Calculated properties

* tetragonal ordered Mg0.2Hg0.8S in I-4m2, no. 119, H interstitial defect: the study of a defect (r2SCAN+rVV10, against HSE06's band edges) defect formation energy for a midgap Fermi level, minimized over the allowed atomic chemical potentials 0.56 eV
* hexagonal Au3Yb7 in P6_3mc, no. 186: r2SCAN meta-GGA B0 39 GPa
* AuAl2(111)–MoSSe monolayer (Se side down) interface: r2SCAN+rVV10 unrelaxed work of adhesion 0.592 J/m^2, height of the monolayer above the substrate surface 2.614 Å, work function Φ of the contact 4.449 eV
* α-Al2O3, Ta dopant on an Al site: HSE06 hybrid DFT transition level ε(+/2+) measured from the VBM 4.37 eV, transition level ε(+/2+) measured down from the CBM 3.73 eV, transition level ε(0/+) measured from the VBM 5.48 eV, transition level ε(0/+) measured down from the CBM 2.61 eV, transition level ε(-/0) measured from the VBM 6.76 eV, transition level ε(-/0) measured down from the CBM 1.34 eV
* DyPt2Si in Pnma: r2SCAN meta-GGA Vzz at the Si nucleus 1.72 ×10²¹ V/m²
* wurtzite GaN in P6_3mc, no. 186, F interstitial defect complexed with a Sc dopant on a Ga site: HSE06 hybrid DFT (remark: Sc_Ga–F_i(+1) can rearrange into a lower defect; Sc_Ga–F_i can rearrange into a lower defect; the host may rearrange around Sc_Ga–F_i(+1)) metastable transition level ε(0/+) measured from the VBM 0.67 eV, metastable transition level ε(0/+) measured down from the CBM 2.53 eV
* BaEu2PtO5 in P-4b2: PBEsol+U highest electromechanical coupling k² in the thickness-shear mode 0.0 %, largest effective e31 of a substrate-clamped film 0.00 C/m², maximum energy harvesting figure of merit 0 GPa
* monoclinic Ta2SiTe4 in P2_1/c, no. 14: r2SCAN+rVV10 Pugh ratio (K/G) 1.47, longitudinal sound velocity 3.11 km s⁻¹, S-wave velocity VS 1.85 km s⁻¹, Debye sound velocity vD 2.05 km s⁻¹, θ_Debye 207 K, minimum lattice thermal conductivity 0.44 W m⁻¹ K⁻¹
* tetragonal GaIn4Ag3Sr2 in P-4m2, no. 115: r2SCAN meta-GGA 4d-projected local density of states at the Fermi level per eV per strontium atom 0.47, 4d-projected local density of states at the Fermi level per eV per silver atom 0.060, 5s-projected local density of states at the Fermi level per eV per indium atom 0.049, 5p-projected local density of states at the Fermi level per eV per indium atom 0.53, 4s-projected local density of states at the Fermi level per eV per gallium atom 0.044, 4p-projected local density of states at the Fermi level per eV per gallium atom 0.33
* Ba3Pd4Zn4 in I-43m: r2SCAN meta-GGA average volume per atom 23 A^3/atom
* tetragonal CdRu2Y3 in P4/mmm, no. 123, lattice fixed to that of Y3Ru2In: DFT (PBEsol) average nearest-neighbor distance 2.956 Å, mean Cd-site bond distance (CN = 14) 3.350 Å
* monoclinic TiLiCs2F6 in C2/m, no. 12: r2SCAN+U μ0M 0.066 T
* breathing pyrochlore Cr4GaCuS8: r2SCAN and HSE06 maximum polar LO phonon wavenumber 396 cm-1
* SrCaCoF7 in Pnma, at 300 K: r2SCAN+U a-axis lattice thermal conductivity 1.1 W m⁻¹ K⁻¹, lattice contribution to the b-axis thermal conductivity 1.1 W m⁻¹ K⁻¹, phonon thermal conductivity parallel to c 1.3 W m⁻¹ K⁻¹
* LuGa2Al4P7 in Imm2: r2SCAN meta-GGA mass density 3.520 g/cm^3, average nearest-neighbor distance 2.393 Å, lattice parameter along the a axis 3.912 Å, unit-cell parameter b 3.913 Å, c lattice constant 39.39 Å, mean Lu-site bond distance (CN = 4) 2.622 Å
* orthorhombic Ir3CoSi2 in Pmc2_1, no. 26: r2SCAN meta-GGA maximum local spin magnetic moment μ_spin within a sphere 1.55 μB, energy by which the best altermagnetic configuration is favored over the best non-altermagnetic one -105 meV per magnetic atom
* NaFePb2O6 in R3: MACE-MPA-0 (machine-learned potential) lowest zone-centre optic mode frequency (negative when imaginary) 94.65 cm-1
* monoclinic RuNaK2F6 in P2_1/c, no. 14: r2SCAN meta-GGA average net Bader charge per K atom 0.90 e, average net Bader charge per Na atom 0.90 e, average net Bader charge per Ru atom 1.78 e, average net Bader charge per F atom -0.75 e
* tetragonal SnFe3 in I4/mmm, no. 139: r2SCAN meta-GGA density of states at the Fermi energy including spin-orbit interaction 0.59 per eV per atom
* hexagonal Ir3Co in P6_3/mmc, no. 194: r2SCAN meta-GGA Vzz at the Co nucleus -0.57 ×10²¹ V/m², (Vxx − Vyy)/Vzz at the Co site 0.00, magnitude of the Co quadrupole coupling constant 5.81 MHz, highest NQR transition frequency for Co 1.24 MHz
* tetragonal RhNiLaP2 in P4/nmm, no. 129: r2SCAN meta-GGA stiffness coefficient c11 234 GPa, stiffness coefficient c12 110 GPa, stiffness coefficient c13 107 GPa, stiffness coefficient c33 237 GPa, stiffness coefficient c44 104 GPa, stiffness coefficient c66 74.6 GPa
* triclinic Pt17WLa27 in P1, no. 1: r2SCAN meta-GGA mass density 9.57 g/cm^3, ΔE vs. competing phases 60 meV/atom, energy of cohesion 5.63 eV atom⁻¹, N(EF) 0.92 per eV per atom
* orthorhombic Li3Cl2At in Imm2, no. 44: r2SCAN meta-GGA (remark: without LO-TO splitting) highest-frequency Γ mode without LO–TO splitting 376 cm-1
* trigonal V3TaC2As2 in P3m1, no. 156: r2SCAN meta-GGA Im ε_inter at ħω = 3 eV 11, Im ε_inter at ħω = 5 eV 13
* orthorhombic AlZn2CuTe4 in Aem2, no. 39: SevenNet-0 (machine-learned potential) transverse wave speed cT in a polycrystalline solid 1.768 km s⁻¹, ΘD (elastic) 192.8 K
* trigonal Gd2H2Br3Cl in P3m1, no. 156: r2SCAN+rVV10 distance to the convex hull 0.0 meV/atom, energy of cohesion 4.20 eV atom⁻¹, mass density 5.60 g/cm^3
* tetragonal InRuCo2N in P4/mmm, no. 123: r2SCAN with spin–orbit coupling μ_orb of N (spins ∥ c) 0.001 μB, μ_orb of Co (spins ∥ a) 0.035 μB, μ_orb of Ru (spins ∥ a) -0.008 μB, μ_orb of N (spins ∥ a) 0.002 μB
* orthorhombic Rh5Cr in Cmmm, no. 65: r2SCAN meta-GGA elastic shear modulus 152 GPa, Young's modulus (Y) 376 GPa, Poisson ratio (ν) 0.24, mass density 11.5 g/cm^3, inverse volume compressibility 241 GPa, A^U 0.37
* trigonal ReNa3O5 in P3_121, no. 152: r2SCAN meta-GGA Bader volume averaged over Na sites 8.4 Å³, Bader volume averaged over Re sites 10.3 Å³, Bader volume averaged over O sites 16.5 Å³
* KPrTe2 in R-3m: r2SCAN with spin–orbit coupling intrinsic Seebeck coefficient along the a axis at 600 K 42 μV K⁻¹, intrinsic Seebeck coefficient along the a axis at 900 K -86 μV K⁻¹, intrinsic Seebeck coefficient along the c axis at 600 K -648 μV K⁻¹, intrinsic Seebeck coefficient along the c axis at 900 K -446 μV K⁻¹
* orthorhombic Sn2Ga3Fe5 in Cmcm, no. 63: r2SCAN meta-GGA 3d-projected local density of states at the Fermi level per eV per iron atom 0.67, 4s-projected local density of states at the Fermi level per eV per gallium atom 0.050, 4p-projected local density of states at the Fermi level per eV per gallium atom 0.21, 5s-projected local density of states at the Fermi level per eV per tin atom 0.032, 5p-projected local density of states at the Fermi level per eV per tin atom 0.20
* cubic GaZn3Mn4 in Im-3m, no. 229: r2SCAN meta-GGA mass density 7.02 g/cm^3, ΔE vs. competing phases 16 meV/atom, energy of cohesion 2.65 eV atom⁻¹, N(EF) 0.53 per eV per atom